Crystal & Space group & Theory & Result \\
\hline
CoMn$_4$Pd$_3$ & Im$\bar{3}$m & r2SCAN meta-GGA & volume of the unit cell 229.0 Å³; number of formula units Z 2 \\
Al$_{12}$CrMg$_{16}$ & R3m & r2SCAN meta-GGA & volume of the unit cell (hexagonal axes, Z = 3) 1695 Å³ \\
Si & - & r2SCAN meta-GGA & volume of the unit cell (8 atoms) 161.4 Å³; volume per atom 20.17 Å³ \\
CuPN2 & P-4m2 & r2SCAN meta-GGA & volume of the unit cell 38.28 Å³; number of formula units Z 1 \\
NaPSeTe & P3m1 & MACE-MPA-0 (machine-learned potential) & volume of the unit cell (4 atoms) 125.7 Å³; volume per atom 31.43 Å³ \\
Al$_2$B$_2$Co$_3$ & Cmmm & r2SCAN meta-GGA & volume of the unit cell (Z = 2) 134.8 Å³ \\
CdPbSe$_3$Sn$_2$Te & Pmmm & r2SCAN meta-GGA & volume of the unit cell (Z = 1) 223.4 Å³; volume per atom 27.92 Å³ \\
Ag$_2$AuCaY$_2$ & I4mm & r2SCAN meta-GGA & volume of the unit cell 572.7 Å³; number of atoms in the cell 24 \\
Sc3RuGa3Ge2 & P-62m & MACE-MPA-0 (machine-learned potential) & volume of the unit cell (Z = 1) 157.7 Å³ \\
F$_6$MoPd$_2$Tl & Fm$\bar{3}$m & r²SCAN+U & volume of the unit cell (40 atoms) 627.2 Å³ \\
F$_{48}$Hf$_7$Sn$_8$V & I4/mmm & r²SCAN0 & volume of the unit cell (128 atoms) 2647 Å³ \\
HfMgO$_3$ & C2/m & DFT (PBEsol) & volume of the unit cell (Z = 4) 246.9 Å³ \\